compound & symmetry & functional & remark & result \\
\hline
palladium gold telluride Pd2AuTe6 & No. 163 & SevenNet-l3i5 (machine-learned potential) & - & unit cell volume 465.9 Å³; number of atoms in the cell 18 \\
tetragonal Ru$_4$IrRhSi$_2$ (ruthenium iridium rhodium silicide) & #115 & PET-OMat-S (machine-learned potential) & - & unit cell volume (8 atoms) 111.8 Å³; volume per atom 13.97 Å³ \\
orthorhombic NaCu$_2$NbS$_4$ (sodium copper niobium sulfide) & #40 & r²SCAN+rVV10 & - & unit cell volume (Z = 4) 720.6 Å³ \\
cubic Be$_4$OSe$_3$ & #215 & N12-SX & - & unit cell volume 111.9 Å³; number of formula units Z 1 \\
cubic intermetallic MgZn$_4$Al & #216 & r2SCAN & - & conventional cell volume 376.3 Å³; number of formula units Z 4 \\
trigonal intermetallic Mn$_2$W$_7$ & #164 & optPBE-vdW & - & unit cell volume (9 atoms) 137.7 Å³ \\
rhombohedral intermetallic Sc$_4$CoIr$_2$Zn & #166 & r2SCAN & - & unit cell volume (hexagonal axes, 24 atoms) 402.5 Å³ \\
TaNbRu & Fmmm & PBEsol & - & unit cell volume 404.6 Å³; number of formula units Z 8 \\
rhombohedral Cu$_4$Sn$_7$S$_{16}$ (copper tin sulfide) & #166 & r²SCAN+rVV10 & - & unit-cell volume (hexagonal axes, 81 atoms) 1707 Å³; volume per atom 21.07 Å³ \\
triclinic CuGe$_6$Lu$_7$NiZr & #2 & r2SCAN & - & conventional cell volume 654.4 Å³; number of atoms in the cell 32 \\
SbH4Br & P4/nmm & PET-OMAD-S+D3(BJ) (machine-learned potential) & - & volume of the conventional unit cell (12 atoms) 162.3 Å³ \\
tetragonal BiPSSr$_4$ & #107 & r2SCAN & - & unit cell volume 496.2 Å³; number of atoms in the cell 14; volume per atom 35.44 Å³ \\
cubic Fe & #225 & r²SCAN-L & doubtful: the cell isn't fully relaxed & unit-cell volume 41.94 Å³; number of atoms in the cell 4 \\
trigonal Li$_3$CeSb$_2$ (lithium cerium antimonide) & #164 & WC & - & conventional cell volume (Z = 1) 130.0 Å³ \\
triclinic Sn$_5$Ge$_3$ (tin germanide) & #1 & HISS+SOC & - & unit cell volume 212.9 Å³; number of formula units Z 1 \\
tetragonal intermetallic LaAgGa$_6$ & #123 & PET-OMAD-S (machine-learned potential) & - & cell volume 155.5 Å³; number of formula units Z 1; volume per atom 19.44 Å³ \\
Mg5Se2Te3 & I-4m2 & PBEsol & - & unit cell volume 605.5 Å³; number of atoms in the cell 20 \\
BeV2O6 & P-1 & r²SCAN+U & - & cell volume V 565.9 Å³; number of formula units Z 4 \\
orthorhombic Zr$_6$Ti$_7$B$_{16}$ (zirconium titanium boride) & #71 & r2SCAN & - & conventional cell volume 649.6 Å³; number of atoms in the cell 58; volume per atom 11.20 Å³ \\
Mg2Cd3Sn3O8 & P4mm & PBE+D3(BJ) & - & cell volume V 257.7 Å³; number of formula units Z 1; volume per atom 16.11 Å³ \\
PbSb2O6-type O$_6$Sb$_2$Sr & #162 & r2SCAN & - & cell volume V (9 atoms) 130.9 Å³; volume per atom 14.54 Å³ \\
trigonal HgZn$_3$Te$_4$ (mercury zinc telluride) & #156 & Stillinger-Weber (force field) & - & cell volume 237.0 Å³; number of formula units Z 1; volume per atom 29.62 Å³ \\
rhombohedral N$_2$SiZn & #160 & PBEsol & - & conventional cell volume (hexagonal axes) 125.5 Å³; number of formula units Z 3 \\
hexagonal intermetallic NbPtCu & #187 & BLYP & - & volume of the conventional unit cell 47.18 Å³; number of atoms in the cell 3 \\
orthorhombic intermetallic TiMoFe & #74 & MACE-MPA-0 (machine-learned potential) & - & volume of the unit cell (12 atoms) 177.1 Å³ \\
CaNb2O6 & C2/m & r2SCAN & - & volume of the unit cell 247.9 Å³; number of formula units Z 2 \\
monoclinic Mg$_2$Mn$_3$CrS$_8$ (magnesium manganese chromium sulfide) & #12 & r2SCAN & - & unit-cell volume 536.5 Å³; number of formula units Z 2; volume per atom 19.16 Å³ \\
Fe5B6 & Cmmm & r2SCAN & - & cell volume (Z = 2) 173.1 Å³; volume per atom 7.870 Å³ \\
KCuF4 & C2/m & r2SCAN & - & volume of the unit cell 685.0 Å³; number of atoms in the cell 48 \\
Li6AcSb3 & R-3m & r²SCAN+D4 & - & unit cell volume (hexagonal axes, 30 atoms) 645.6 Å³; volume per atom 21.52 Å³ \\
Nb & - & PBEsol & - & volume of the unit cell 34.95 Å³; number of atoms in the cell 2 \\
hexagonal Sc$_2$HfO (scandium hafnium oxide) & #194 & vdW-DF3-opt1 & - & cell volume (8 atoms) 132.6 Å³ \\